DFT results

MgFe3O2(PO4)2 in P21/m; r²SCAN+U; volumetric mass density 3.88 g/cc; energy relative to competing phases 10 meV atom⁻¹
triclinic GeH3AsO6 in P1; r²SCAN+rVV10; volumetric mass density 4.25 g/cc; energy relative to competing phases 26 meV atom⁻¹; cohesive energy 4.18 eV per atom
orthorhombic LaNiGa in Pnma; DFT (r2SCAN); volumetric mass density 7.56 g/cc; energy relative to competing phases 41 meV atom⁻¹; cohesive energy 4.38 eV per atom; density of states at the Fermi level 0.62 per eV per atom
β-Bi2O3; DFT (r2SCAN); volumetric mass density 8.91 g/cc; energy relative to competing phases 8 meV atom⁻¹; cohesive energy 3.89 eV per atom; vs observed: density 9.14 g/cm³ (β, tetragonal); Bi2O3 (P21/c): cohesive energy 1735.6 kJ/mol (298 K, enthalpy of atomisation at 298.15 K)
Sc2Os in I4/mmm; DFT (r2SCAN); volumetric mass density 7.67 g/cc; energy relative to competing phases -20 meV atom⁻¹; cohesive energy 5.83 eV per atom; density of states at the Fermi level 0.31 per eV per atom
tetragonal RhNbO4 in P-421m; DFT (r2SCAN); volumetric mass density 6.44 g/cc; energy relative to competing phases -25 meV atom⁻¹; cohesive energy 5.95 eV per atom
trigonal RaBa3Ta2O9 in P321; DFT-PBEsol; volumetric mass density 7.46 g/cc
monoclinic Yb2InTaO6 in P21/c; DFT (r2SCAN); volumetric mass density 9.78 g/cc; energy relative to competing phases 99 meV atom⁻¹; cohesive energy 6.09 eV per atom
orthorhombic Ni6HgIn5 in Pmmm; r²SCAN+rVV10; volumetric mass density 9.26 g/cc; energy relative to competing phases 34 meV atom⁻¹; cohesive energy 3.77 eV per atom; density of states at the Fermi level 0.45 per eV per atom
orthorhombic La3Mg4Ge4 in Immm; DFT (r2SCAN); volumetric mass density 5.07 g/cc; cohesive energy 3.78 eV per atom; density of states at the Fermi level 0.291 per eV per atom
orthorhombic HoScB4 in Immm; DFT (r2SCAN); volumetric mass density 6.36 g/cc; energy relative to competing phases 32 meV atom⁻¹; density of states at the Fermi level 0.29 per eV per atom
Li4Fe3F12 in P312; r²SCAN+U; volumetric mass density 3.60 g/cc; energy relative to competing phases 9 meV atom⁻¹
orthorhombic PbTa2O6 in Amm2; r²SCAN+rVV10; volumetric mass density 8.90 g/cc; energy relative to competing phases 39 meV atom⁻¹; cohesive energy 6.87 eV per atom
Ti2AlC MAX phase in P63/mmc; DFT (r2SCAN); volumetric mass density 4.04 g/cc; energy relative to competing phases -13 meV atom⁻¹; cohesive energy 5.94 eV per atom; density of states at the Fermi level 0.31 per eV per atom; vs observed: density 4.11 g/cm³
Fe5O5F3 in P1; r²SCAN+U; volumetric mass density 4.48 g/cc; energy relative to competing phases 93 meV atom⁻¹
tetragonal Zr2Pd2In in P42/mnm; DFT-PBE; volumetric mass density 8.66 g/cc; energy relative to competing phases -63 meV atom⁻¹; cohesive energy 5.10 eV per atom; density of states at the Fermi level 0.67 per eV per atom
(S3F3)(AsF6) in Cm; r²SCAN+D4; volumetric mass density 2.69 g/cc; energy relative to competing phases 139 meV atom⁻¹
triclinic N2S5O7 in P1, no spin; r²SCAN+D4; volumetric mass density 2.11 g/cc
VCl3 in R-3; r²SCAN+rVV10; volumetric mass density 2.92 g/cc; energy relative to competing phases -52 meV atom⁻¹; cohesive energy 3.91 eV per atom; vs observed: density 2.87 g/cm³ (X-ray density), cohesive energy 3.76 eV per atom (heats of formation)
orthorhombic VOBr2 in Ama2; r²SCAN+U; volumetric mass density 4.18 g/cc
Cs2CaSiTe4 in I-42m; r²SCAN+rVV10; volumetric mass density 4.46 g/cc; cohesive energy 3.38 eV per atom
orthorhombic ScNiP in Pnma; r²SCAN+rVV10; volumetric mass density 5.43 g/cc; cohesive energy 5.52 eV per atom; density of states at the Fermi level 0.05 per eV per atom
tetragonal LaAuAl3 in I4mm; DFT (r2SCAN); volumetric mass density 6.64 g/cc; energy relative to competing phases -49 meV atom⁻¹; cohesive energy 4.35 eV per atom; density of states at the Fermi level 0.24 per eV per atom
orthorhombic CsBa2I5 in Cmcm, no spin; DFT-PBE; volumetric mass density 3.27 g/cc; cohesive energy 3.11 eV per atom; vs observed: CsBa2I5 (P21/c): density 4.8 g/cm³
ThPtSi in I41md; r²SCAN+rVV10; volumetric mass density 11.91 g/cc; cohesive energy 7.04 eV per atom; density of states at the Fermi level 0.70 per eV per atom
hexagonal Sc2CBr in P63/mmc; DFT (r2SCAN); volumetric mass density 4.45 g/cc; cohesive energy 5.44 eV per atom; density of states at the Fermi level 0.566 per eV per atom
orthorhombic Hf3Ni4Si4 in Immm; DFT-PBE; volumetric mass density 9.41 g/cc; energy relative to competing phases -20 meV atom⁻¹; cohesive energy 5.98 eV per atom; density of states at the Fermi level 0.25 per eV per atom
monoclinic AgMgF5 in C2/c; DFT (r2SCAN); volumetric mass density 4.04 g/cc; energy relative to competing phases 19 meV atom⁻¹; cohesive energy 3.57 eV per atom
orthorhombic RbKC2 in Pnma; DFT (r2SCAN); volumetric mass density 2.43 g/cc; energy relative to competing phases 185 meV atom⁻¹; cohesive energy 4.05 eV per atom
rhombohedral Ba7Ho2Ti7O24 in R3; DFT (r2SCAN); volumetric mass density 6.27 g/cc; energy relative to competing phases 43 meV atom⁻¹
tetragonal RbTl2VS4 in I-42m; DFT-PBE; volumetric mass density 4.71 g/cc; energy relative to competing phases 7 meV atom⁻¹; cohesive energy 3.61 eV per atom
Cs3Ta(O2)4 in I-42m; DFT (r2SCAN); volumetric mass density 5.13 g/cc; energy relative to competing phases 94 meV atom⁻¹; cohesive energy 4.30 eV per atom